crystal; symmetry; theory; remark; total magnetic moment [μB per formula unit]
B2 N2 Zr3; #187; r²SCAN; -; 0.00
beta-U₃O₈; -; rVV10+U; other calculations of this phase find no net moment; 2.00
B1 Ba2 Ge1 N1 Pt1; #44; r2SCAN+rVV10; -; 0.00
F9 Na1 Np2; #62; r2SCAN+U; -; 6.0
As2 Li2 Pd1; #141; r²SCAN; -; 0.00
C1 P1 V3; #63; r²SCAN; -; 0.00
Ba2 Bi1 O6 Os1; #148; WC; not the ground state; 3.0
Hf3Ti2Os3; P63/mcm; r²SCAN; -; 0.00
MnRu; Pm-3m; r2SCAN+rVV10; -; 3.13
Na23 Nb8 O32; #8; r²SCAN; the magnetic order is undecided; 1.00
NpCo2Si2; I4/mmm; DFT-LDA; not the ground state; 3.62
ScCrO4; I41/amd; DFT-LDA; -; 0.98
Al2 C1 Fe6; #123; r²SCAN; the magnetic order is undecided; 5.56
Ca1 F6 Mn2; #162; r2SCAN+rVV10; the magnetic order is undecided; 10.00
KSrP; P63/mmc; LAK; -; 0.00
Hf1 Pb1 Pd1; #99; r2SCAN+rVV10; -; 0.00